First-principles data

* hexagonal Ca5SrBa5 (P-6m2): r2SCAN Ba 5d contribution to N(EF) in states per eV per Ba atom 0.79, Sr 4d contribution to N(EF) in states per eV per Sr atom 0.47, Ca 3d contribution to N(EF) in states per eV per Ca atom 0.38